Simulation summary

tetragonal AlCoFe2C [P4/mmm]
functional: PET-OMat-S (machine-learned potential)
cell volume: 51.83 Å³
number of formula units Z: 1

half-Heusler BiPtLa [F-43m]
functional: r2SCAN
cell volume: 334.0 Å³
number of formula units Z: 4